When Zn4P6ON12 (I-43m) is calculated with r2SCAN shifted to the HSE06 gap, the lowest photon energy with direct absorption coefficient α_dir ≥ 10 μm⁻¹ is 5.65 eV, the direct absorption coefficient at 589 nm is 0.00 per μm and the ideal PCE at 0.5 μm absorber thickness (direct transitions only) is 0.0 %.